Simulation summary

At the r2SCAN meta-GGA level, Ac2N2Te (space group C2/c) shows a main component Vzz of the EFG tensor at Ac of -15.7 ×10²¹ V/m², a ηQ(Ac) of 0.97, a main component Vzz of the EFG tensor at N of 5.85 ×10²¹ V/m², a ηQ(N) of 0.17, an absolute value of eQV_zz/h at the nitrogen nucleus of 2.89 MHz and a highest N NQR frequency of 2.29 MHz.
At the r²SCAN+rVV10 level, AgLaSe2 (space group P2_12_12_1) shows an E_hull of 70 meV atom⁻¹, a crystal binding energy relative to isolated atoms of 4.66 eV atom⁻¹ and a volumetric mass density of 6.17 g/cc.
At the r2SCAN meta-GGA level, NbMgSrBaO6 (space group F-43m) shows a magnetic moment of 0.10 Bohr magnetons per atom.
According to r2SCAN meta-GGA, Zn2Cu5Ni2 (space group Cm) has an enthalpy of formation of -0.07 eV atom⁻¹.